Simulation summary

Task: estimate the PBEsol+DMFT result for 1T-VTe₂.
Answer: linear specific heat coefficient γ 18.210 mJ/(mol K²)

Q: What does PBEsol+DMFT give for Bi₂RuScO₆ (P4/mmm)?
A: The linear specific heat coefficient γ is 28.52 mJ/(mol K²).

Task: estimate the PBEsol+DMFT result for PbNb₂S₆ (P3̄1m) (on the lattice of PbRu2S6).
Answer: linear specific heat coefficient γ 17.262 mJ/(mol K²)

Task: estimate the PBEsol+DMFT result for CaPd2Sn2 (I4/mmm).
Answer: linear specific heat coefficient γ 6.000 mJ/(mol K²)